r2SCAN+rVV10 predicts that TlCrTe2 [P-3m1] has a theoretical band gap with spin-orbit coupling of 0.00 eV.

r2SCAN gives GdCuSb2 [P4/nmm] a theoretical band gap with spin-orbit coupling of 0.00 eV.

HSE06 predicts that CsHg3F9 [P6/mmm] has a theoretical band gap with spin-orbit coupling of 0.00 eV.

r2SCANh predicts that Mg11InSe4S8 [P1] has a theoretical band gap with spin-orbit coupling of 1.44 eV, a density of 2.74 g/cm³ and an energy above competing phases of 76 meV/atom.

HSE06 gives AuRhSe4 [C2/m] a theoretical band gap with spin-orbit coupling of 0.00 eV.

r2SCAN predicts that Sr2Pt3Zn4In [P-4m2] has a theoretical band gap with spin-orbit coupling of 0.00 eV.

r2SCAN predicts that CuAu8Al2 [P-1] has a theoretical band gap with spin-orbit coupling of 0.00 eV.

HSE06 gives VMoIrSi [F-43m] a theoretical band gap with spin-orbit coupling of 0.00 eV.

r2SCAN gives MgZr2Au3 [P4/mmm] a theoretical band gap with spin-orbit coupling of 0.00 eV.

r2SCAN gives Ca6AuIn3 [P2_1/m] a theoretical band gap with spin-orbit coupling of 0.00 eV.

HSE06 gives KRhPaS3 [Cmcm] a theoretical band gap with spin-orbit coupling of 0.00 eV.

HSE06 predicts that the random-alloy phase of Zn0.125Mg0.875GeP2 [I-42d] has a theoretical band gap with spin-orbit coupling of 2.10 eV and a theoretical gap bowing of -0.01 eV.

HSE06 predicts that the random-alloy phase of GaPAs (89.1% As) [F-43m] has a theoretical band gap with spin-orbit coupling of 1.40 eV and a theoretical gap bowing of 0.15 eV.

r2SCAN gives CeNiSn [Pnma] a theoretical band gap with spin-orbit coupling of 0.00 eV.

HSE06 predicts that Ag12V12BrF71 [Pm] has a theoretical band gap with spin-orbit coupling of 1.61 eV.

r2SCAN predicts that Cs2NaOs3O12 [R-3m] has a theoretical band gap with spin-orbit coupling of 0.00 eV.